First-principles data

Crystal, Symmetry, Method, Magnetic anisotropy energy density [MJ/m³], MAE [meV per magnetic atom]
V₄MoSe₁₀, "R3m, No. 160", r²SCAN+SOC, -0.78, -0.37